Simulation summary

Crystal  Space group  Method  Computed logarithmic volume derivative of the minimum direct bandgap [eV]  Inverse volume compressibility [GPa]
BaZnTe2O7  Ama2, orthorhombic  r2SCAN  -0.77  79.9